Computed values

formula	symmetry	theory	remark	total spin moment per formula unit [μB]
ScSb3O6(PO4)2	R-3m	r2SCAN+rVV10	-	0.00
Mg4HgS5	Cmc21	r2SCANh	-	0.00
Cl8 Cu2 K2 Pd1	C2/m	DFT-HSE06	another spin order may be lower	2.00
Fe1 Nb4 S8	P6₃/mmc	DFT-r2SCAN	-	0.00
Co1 Cu2	P2/m	HSEsol	another spin order may be lower	2.09
ScMn2Al5	I4/mmm	DFT-PBEsol	other calculations of this phase find no net moment	4.27
S8 Ta4 Ti1	P6₃/mmc	DFT-r2SCAN	-	0.00
spinel Dy₂MgS₄	-	DFT-PBEsol	4f moments left out	0.00
Co1 Ti4 Zr1	P4/mmm	DFT (LDA)	-	0.00
A-site-ordered perovskite LaMn₃Cr₄O₁₂	-	DFT-r2SCAN	-	0.00
Li2 O2 Pt1	C2/m	DFT-r2SCAN	-	0.00
Cr1 Li2 O2	Immm	DFT-r2SCAN	-	0.00
Pr2Fe2Si2C	C2/m	DFT-r2SCAN	4f moments left out	0.00
Li1 Ni2 Si1	Fm3̄m	DFT-PBE	-	0.00
Nb5C4O	R-3m	DFT-r2SCAN	-	0.00
zincite (ZnO)	-	r2SCAN+rVV10	-	0.00
Rb2Cd2Si2O7	C2/c	r2SCAN+rVV10	-	0.00
O8 Pb1 Sr1 V2	C2/c	r2SCAN+U	-	0.00
Cs1 Nd1 S2	R3̄m	r2SCAN0	other calculations of this phase find no net moment	3.0
Ca1 Fe2 Mn2 O8	C2/m	PBE+U	-	0.00
Ga1 O6 Sb1 Sn1	Pnc2	DFT-r2SCAN	-	0.00
Fe2 Ga1 Mn1	Fm3̄m	DFT-PBE	-	0.00
quaternary Heusler TiFeCoSn	-	DFT-PBEsol	other calculations of this phase find no net moment	1.01
Ba1 Fe1 La1 O6 Sr1	F4̄3m	B1WC	not the ground state	3.0
α-quartz GeO2	P3121	r2SCAN+rVV10	-	0.00
PrAlO3	Pm-3m	DFT-r2SCAN	4f moments left out	0.00
BiCu4O4	C2/m	r2SCAN+rVV10	-	0.00
Mn1 O5 Se2	Fdd2	r2SCAN+U	-	0.00
Nb1 Se3	P2₁/m	AM05	-	0.00
Cs2 N2 O2 Sc3	P3̄m1	r2SCAN+rVV10	-	0.00
ZnNbN	Pmm2	DFT-r2SCAN	-	0.00
Cr1 Ir1 O4	I4₁md	DFT-r2SCAN	the magnetic order is undecided	1.12